When the random-alloy phase of InxAl1−xAs (x = 0.111) (F-43m) is calculated with r2SCAN+rVV10, the ΔH_mix is 4.1 meV per atom, the interaction parameter Ω is 0.082 eV per shared site, the D_calc is 3.99 g/cm3 and the relative volume deviation from Vegard's law is -0.2 %.